First-principles data

r²SCAN with HSE06 band edges predicts that a P atom occupying a S lattice site (P_S) in AgBS2 (R3c) (Wyckoff site 18b, x = 0.13, y = 0.02, z = 0.12, growth conditions minimizing the defect formation energy) (remark: further charges may be stable) has an E_form at the VBM (q = 0) of 2.05 eV and an E_form at the VBM (q = -1) of 2.80 eV. r²SCAN with HSE06 band edges gives a missing O atom (V_O) in K3Sm(PO4)2 (P2_1/m) (Wyckoff position 2e (0.94, 0.25, 0.9), at the chemical potential limit most favorable to the defect) (remark: further charges may be stable; By its imaginary polar vibration the perfect crystal would distort at 0 K, and these numbers are for the undistorted form) an E_form at the VBM (q = +2) of -3.75 eV, an E_form at the VBM (q = +1) of -1.92 eV and an E_form at the VBM (q = 0) of 0.79 eV. r²SCAN with HSE06 band edges gives an As atom occupying a Se lattice site (As_Se) in chalcopyrite CuBSe2 (I-42d) (under the most favorable growth conditions for the defect) an E_form at the VBM (q = 0) of 0.77 eV and an E_form at the VBM (q = -1) of 1.57 eV. r²SCAN with HSE06 band edges predicts that Zn on Cu's site in MgCuAs (P4/nmm) (in the growth that favours it most) (remark: further charges may be stable) has an E_form at the VBM (q = +1) of 0.95 eV and an E_form at the VBM (q = 0) of 1.17 eV. r²SCAN+rVV10 with HSE06 band edges predicts that a S atom occupying a N lattice site (S_N) in CH10AlFN2O6P2 (Cmcm) (in equilibrium with the competing phases the host would decompose into) has an E_form at the VBM (q = +1) of -1.36 eV and an E_form at the VBM (q = -1) of 6.64 eV. r²SCAN with HSE06 band edges gives F vacancy in SrSF (Cmce) (in the growth that favours it most) an E_form at the VBM (q = +1) of 1.62 eV, an E_form at the VBM (q = -1) of 2.49 eV, an E_form at the VBM (q = -2) of 4.58 eV and an E_form at the VBM (q = -3) of 6.98 eV. r²SCAN with HSE06 band edges gives a missing Si atom (V_Si) in pyrochlore-type Sc2Si2O7 (under the most favorable growth conditions for the defect) (remark: further charges may be stable) an E_form at the VBM (q = +1) of 6.09 eV, an E_form at the VBM (q = 0) of 7.23 eV, an E_form at the VBM (q = -1) of 9.68 eV, an E_form at the VBM (q = -2) of 11.62 eV, an E_form at the VBM (q = -3) of 13.31 eV and an E_form at the VBM (q = -4) of 15.63 eV. r²SCAN with HSE06 band edges gives a N atom occupying a Ge lattice site (N_Ge) in NbRhGe (F-43m) (under the most favorable growth conditions for the defect) (remark: further charges may be stable) an E_form at the VBM (q = +1) of 4.62 eV and an E_form at the VBM (q = 0) of 5.84 eV. r²SCAN+rVV10 with HSE06 band edges gives Sn vacancy in MgHgSn2P4 (I-4) (site 2d at 0 0.5 0.75, in the growth that favours it most) an E_form at the VBM (q = +2) of 1.22 eV, an E_form at the VBM (q = +1) of 1.47 eV, an E_form at the VBM (q = 0) of 1.78 eV, an E_form at the VBM (q = -1) of 3.32 eV, an E_form at the VBM (q = -2) of 4.59 eV and an E_form at the VBM (q = -3) of 6.74 eV. r²SCAN with HSE06 band edges gives Mn on Hf's site in Hf3O3N2 (Cm) (site 2a at 0.05 0 0.68, in the growth that favours it most) an E_form at the VBM (q = +3) of 2.02 eV, an E_form at the VBM (q = +2) of 2.13 eV, an E_form at the VBM (q = +1) of 2.45 eV, an E_form at the VBM (q = 0) of 3.09 eV, an E_form at the VBM (q = -1) of 4.38 eV and an E_form at the VBM (q = -2) of 7.05 eV. r²SCAN with HSE06 band edges predicts that Ni on Zn's site in HgZnS2 (Pmn21) (in the growth that favours it most) (remark: further charges may be stable) has an E_form at the VBM (q = +2) of 1.17 eV, an E_form at the VBM (q = +1) of 0.20 eV, an E_form at the VBM (q = 0) of 0.38 eV, an E_form at the VBM (q = -1) of 1.89 eV and an E_form at the VBM (q = -2) of 4.22 eV. r²SCAN+rVV10 with HSE06 band edges gives a missing K atom (V_K) in KLaTe2 (R-3m) (under the most favorable growth conditions for the defect) (remark: further charges may be stable) an E_form at the VBM (q = +1) of 1.72 eV, an E_form at the VBM (q = 0) of 1.68 eV and an E_form at the VBM (q = -1) of 1.83 eV. r²SCAN with HSE06 band edges predicts that Al on Sc's site in Sc2(SeO3)3 (P63/m) (in the growth that favours it most) has an E_form at the VBM (q = 0) of 0.18 eV. r²SCAN with HSE06 band edges predicts that a Zr atom occupying an In lattice site (Zr_In) in ZnIn2SnP4 (I-42m) (under the most favorable growth conditions for the defect) (remark: further charges may be stable) has an E_form at the VBM (q = +1) of 1.12 eV, an E_form at the VBM (q = 0) of 2.24 eV and an E_form at the VBM (q = -1) of 4.03 eV. r²SCAN with HSE06 band edges gives a Co atom occupying a Ca lattice site (Co_Ca) in rock-salt CaO (Fm-3m) (under the most favorable growth conditions for the defect) an E_form at the VBM (q = +3) of -1.31 eV, an E_form at the VBM (q = +2) of -1.33 eV, an E_form at the VBM (q = +1) of -0.80 eV, an E_form at the VBM (q = 0) of 0.92 eV and an E_form at the VBM (q = -1) of 4.45 eV. r²SCAN with HSE06 band edges gives Gd on Ag's site in BaAg2S2 (P-3m1) (in the growth that favours it most) (remark: further charges may be stable) an E_form at the VBM (q = 0) of 3.78 eV. r²SCAN with HSE06 band edges gives W vacancy in SrWON2 (P1) (site 1a at 0.64 0.62 0.11, in equilibrium with the phases into which the crystal would decompose) (remark: further charges may be stable) an E_form at the VBM (q = +2) of 2.59 eV, an E_form at the VBM (q = -1) of 6.98 eV, an E_form at the VBM (q = -2) of 8.06 eV, an E_form at the VBM (q = -3) of 9.65 eV and an E_form at the VBM (q = -6) of 14.02 eV. r²SCAN with HSE06 band edges gives a native Sr interstitial (Sr_i) in SrZr(PO4)2 (P-1) (under the most favorable growth conditions for the defect) (remark: further charges may be stable) an E_form at the VBM (q = +2) of -4.58 eV and an E_form at the VBM (q = +1) of 0.30 eV. r²SCAN+rVV10 with HSE06 band edges predicts that an O atom occupying a Te lattice site (O_Te) in BiSiTe3 (R-3) (under the most favorable growth conditions for the defect) has an E_form at the VBM (q = 0) of 2.33 eV, an E_form at the VBM (q = -1) of 3.47 eV and an E_form at the VBM (q = -2) of 4.88 eV. r²SCAN+rVV10 with HSE06 band edges gives a Bi-on-In antisite (Bi_In) in Ba2BiInS5 (Cmc2_1) (under the most favorable growth conditions for the defect) (remark: further charges may be stable) an E_form at the VBM (q = +2) of 0.37 eV, an E_form at the VBM (q = +1) of -0.17 eV and an E_form at the VBM (q = 0) of 0.14 eV. r²SCAN with HSE06 band edges predicts that an O atom occupying a N lattice site (O_N) in YZn3N3 (P6_3/mmc) (4f site (1/3, 2/3, 0.08), chemical potentials fixed by the decomposition products) has an E_form at the VBM (q = 0) of 1.53 eV. r²SCAN with HSE06 band edges predicts that a native Rb interstitial (Rb_i) in RbIn5S8 (C2/m) (under the most favorable growth conditions for the defect) has an E_form at the VBM (q = +1) of 0.80 eV, an E_form at the VBM (q = 0) of 3.13 eV and an E_form at the VBM (q = -1) of 5.96 eV. r²SCAN+rVV10 with HSE06 band edges predicts that O vacancy in Na2CaP2S6·8H2O (C2/c) (site 8f at 0.18 0.17 0.82, in equilibrium with the phases into which the crystal would decompose) (remark: further charges may be stable) has an E_form at the VBM (q = +2) of -1.21 eV, an E_form at the VBM (q = +1) of 0.27 eV and an E_form at the VBM (q = 0) of 0.43 eV. r²SCAN with HSE06 band edges predicts that a Fe atom occupying a Zr lattice site (Fe_Zr) in Sr2ZrO4 (Pbam) (under the most favorable growth conditions for the defect) (remark: further charges may be stable) has an E_form at the VBM (q = -1) of 3.48 eV and an E_form at the VBM (q = -2) of 7.04 eV. r²SCAN with HSE06 band edges gives a native Lu interstitial (Lu_i) in Lu5GaS9 (P-1) (under the most favorable growth conditions for the defect) (remark: further charges may be stable) an E_form at the VBM (q = +3) of -3.55 eV and an E_form at the VBM (q = +2) of -1.36 eV. r²SCAN+rVV10 with HSE06 band edges predicts that a missing O atom (V_O) in Sr4As2O (I4/mmm) (under the most favorable growth conditions for the defect) (remark: further charges may be stable) has an E_form at the VBM (q = +2) of -0.91 eV, an E_form at the VBM (q = +1) of -0.87 eV and an E_form at the VBM (q = 0) of 0.71 eV. r²SCAN with HSE06 band edges predicts that P vacancy in InAl3P4 (P-43m) (in the growth that favours it most) has an E_form at the VBM (q = +3) of 1.11 eV, an E_form at the VBM (q = +2) of 1.53 eV, an E_form at the VBM (q = +1) of 1.72 eV, an E_form at the VBM (q = 0) of 3.35 eV, an E_form at the VBM (q = -1) of 5.13 eV and an E_form at the VBM (q = -2) of 7.48 eV. r²SCAN with HSE06 band edges gives a Mg-on-K antisite (Mg_K) in K2MgH4 (I4/mmm) (in equilibrium with the competing phases the host would decompose into) an E_form at the VBM (q = +1) of -1.30 eV, an E_form at the VBM (q = 0) of 2.01 eV and an E_form at the VBM (q = -1) of 5.63 eV. r²SCAN with HSE06 band edges predicts that Co on Hf's site in K2HfH6 (P-62m) (in equilibrium with the phases into which the crystal would decompose) (remark: further charges may be stable) has an E_form at the VBM (q = +3) of -0.25 eV, an E_form at the VBM (q = +2) of 0.30 eV, an E_form at the VBM (q = +1) of 1.18 eV, an E_form at the VBM (q = 0) of 4.03 eV, an E_form at the VBM (q = -1) of 7.01 eV and an E_form at the VBM (q = -2) of 11.74 eV. r²SCAN with HSE06 band edges predicts that a missing Ag atom (V_Ag) in AgCu3O2 (R-3m) (under the most favorable growth conditions for the defect) has an E_form at the VBM (q = 0) of 1.36 eV and an E_form at the VBM (q = -1) of 1.48 eV. r²SCAN with HSE06 band edges gives O vacancy in Zn2MoO4(TeO3) (P21) (site 2a at 0.25 0.99 0.05, in the growth that favours it most) an E_form at the VBM (q = +2) of -3.85 eV, an E_form at the VBM (q = +1) of -1.05 eV, an E_form at the VBM (q = 0) of 1.55 eV and an E_form at the VBM (q = -1) of 6.38 eV. r²SCAN with HSE06 band edges gives a F atom occupying a S lattice site (F_S) in stannite-type Cu2ZnGeS4 (under the most favorable growth conditions for the defect) an E_form at the VBM (q = +1) of 0.76 eV, an E_form at the VBM (q = -1) of 2.46 eV, an E_form at the VBM (q = -2) of 4.57 eV and an E_form at the VBM (q = -3) of 6.73 eV.